DFT-PBE run on MgZnNF (P3m1) finished: conventional cell volume (4 atoms) = 57.28 Å³, volume per atom = 14.32 Å³
DFT (r2SCAN) run on Ba2PF (P21/c) finished: conventional cell volume = 471.0 Å³, number of atoms in the cell = 16, volume per atom = 29.44 Å³
hybrid DFT (HSE06) run on Eu2MgZnAl6 (C222) finished: conventional cell volume = 439.2 Å³, number of formula units Z = 2
DFT (r2SCAN) run on Nb5C4N (R3m) finished: conventional cell volume (hexagonal axes) = 333.9 Å³, number of atoms in the cell = 30, volume per atom = 11.13 Å³
DFT (r2SCAN) run on Ti3GaC (Pm-3m) finished: conventional cell volume = 71.25 Å³, number of atoms in the cell = 5
DFT (LDA) run on PbHfCSn (R3m) finished: conventional cell volume (hexagonal axes) = 531.2 Å³, number of atoms in the cell = 24
HISS run on CoZnSb (F-43m) finished: conventional cell volume (12 atoms) = 195.0 Å³
r2SCAN+rVV10 run on ZnIn4SeS4 (R3m) finished: conventional cell volume (hexagonal axes, 30 atoms) = 776.4 Å³
r2SCAN+U+rVV10 run on Tl3WI2Cl6 (P-1) finished: conventional cell volume = 379.1 Å³, number of formula units Z = 1
DFT (r2SCAN) run on MnCo5Ga6 (Immm) finished: conventional cell volume (Z = 2) = 289.2 Å³
r2SCAN+rVV10 run on Rb2AuAs (Cmcm) finished: conventional cell volume = 508.6 Å³, number of formula units Z = 4
DFT-PBE run on TiFeSi (Ima2) finished: conventional cell volume (36 atoms) = 466.2 Å³
DFT (r2SCAN) run on Ga3AlN4 (Pm) finished: conventional cell volume = 89.04 Å³, number of formula units Z = 1
MACE-MPA-0 (machine-learned potential) run on Zr5W (C2/m) finished: conventional cell volume (Z = 2) = 264.6 Å³, volume per atom = 22.05 Å³
DFT (r2SCAN) run on InAlO3 (C2/m) finished: conventional cell volume (20 atoms) = 235.6 Å³, volume per atom = 11.78 Å³
DFT-PBEsol run on TaO (R-3m) finished: conventional cell volume (hexagonal axes) = 65.10 Å³, number of atoms in the cell = 6, volume per atom = 10.85 Å³
MACE-MPA-0 (machine-learned potential) run on C4H10Cl2N6O4Zn (P21/c) finished: conventional cell volume (Z = 2) = 638.7 Å³, volume per atom = 11.83 Å³
DFT-PBEsol run on SiZrCN (P4/mmm) finished: conventional cell volume (4 atoms) = 44.02 Å³
DFT (r2SCAN) run on AgLi3Se2 (R-3m) (remark: doubtful) finished: conventional cell volume (hexagonal axes, 18 atoms) = 315.4 Å³
DFT (r2SCAN) run on B2CS (I-42d) finished: conventional cell volume = 141.1 Å³, number of formula units Z = 4
r2SCAN+D3(BJ) run on GeSbTe3 (R-3) finished: conventional cell volume (hexagonal axes) = 979.5 Å³, number of formula units Z = 6, volume per atom = 32.65 Å³
rev-vdW-DF2 run on SnHg2Se2Te (P3m1) finished: conventional cell volume = 157.3 Å³, number of formula units Z = 1, volume per atom = 26.22 Å³
DFT-PBEsol run on InTe (P63/mmc) finished: conventional cell volume (Z = 2) = 118.3 Å³
DFT-PBEsol run on CoPdB2 (P21/c) finished: conventional cell volume = 142.2 Å³, number of formula units Z = 4